DFT results

When AgInZnGeTe4 (I-4) is calculated with hybrid DFT (HSE06), the calculated lowest direct band-gap energy E_dir is 1.785 eV.